Simulation summary

crystal & space group & theory & remark & hole mass (harmonic mean over directions) [m_e] \\
\hline
CsKH4N2 & Pm & DFT-PBEsol & doubtful & 1.812 \\
monoclinic Cl$_{2}$F$_{4}$Rb$_{2}$Zr & C2/m & DFT-HSE06 & doubtful & 7.160 \\